Compound	Symmetry	Theory	net spin moment [μB/atom]
Pt2Mo-type MoNi2	Immm	r2SCAN	0.00
monoclinic MnGeS4	C2/m	r2SCAN+rVV10	0.49
tetragonal HgCdTe2	I-42d	r2SCAN	0.00
NbRh2Fe	P4/mmm	WC	0.77
monoclinic ZrTaSe4	P2/m	r2SCAN+rVV10	0.00
Sr2Cu15Zn2	R-3m	r2SCAN	0.00
monoclinic Na2ScMnSe4	P2/m	PBEsol	0.50
orthorhombic TlBa2Cu2AmO7	Pmm2	r2SCAN	0.00